{"compound": "Ba3Dy4O9", "space_group": "R3", "method": "r²SCAN", "unit-cell volume (hexagonal axes, 48 atoms) [Å³]": 816.5}
{"compound": "NiAu2In", "space_group": "P4/mmm", "method": "PBEsol", "conventional cell volume (4 atoms) [Å³]": 64.99}
{"compound": "BaSn3", "space_group": "P63/mmc", "method": "MACE-MPA-0 (machine-learned potential)", "conventional cell volume (Z = 2) [Å³]": 259.0}
{"compound": "Ga2AlSb3", "space_group": "P3m1", "method": "LDA", "unit cell volume (12 atoms) [Å³]": 335.0, "volume per atom [Å³]": 27.91}
{"compound": "wurtzite ZnO", "space_group": "P63mc", "method": "SCAN+rVV10", "unit cell volume [Å³]": 47.02, "number of atoms in the cell": 4}
{"compound": "Sr2CdO2ClBr", "space_group": "I4mm", "method": "r²SCAN", "conventional cell volume (Z = 2) [Å³]": 291.7}
{"compound": "Ge2C", "space_group": "P42/ncm", "method": "r²SCAN", "unit cell volume [Å³]": 190.2, "number of atoms in the cell": 12}
{"compound": "CrPd2Cu", "space_group": "P4/mmm", "method": "r²SCAN", "unit cell volume (4 atoms) [Å³]": 55.96, "volume per atom [Å³]": 13.99}
{"compound": "MgNiAl4S8", "space_group": "R3m", "method": "r²SCAN", "cell volume (hexagonal axes, 42 atoms) [Å³]": 764.4}
{"compound": "LiAg3Ge2O6", "space_group": "P21", "method": "r²SCAN+D3(BJ)", "unit cell volume [Å³]": 315.9, "number of formula units Z": 2}
{"compound": "ZrNi2P2", "space_group": "P-3m1", "method": "PBEsol", "unit cell volume [Å³]": 70.15, "number of formula units Z": 1, "volume per atom [Å³]": 14.03}
{"compound": "Cr6InSi", "space_group": "Pm-3", "method": "PET-OMat-S (machine-learned potential)", "conventional cell volume [Å³]": 101.9, "number of atoms in the cell": 8}